First-principles data

crystal & symmetry & theory & conduction-band effective mass [m0] \\
\hline
Pb4MgSe5 & R-3m & r²SCAN+rVV10 & 0.25 \\
Rb2HfI5Br & I4mm, tetragonal & r²SCAN+rVV10 & 1.10 \\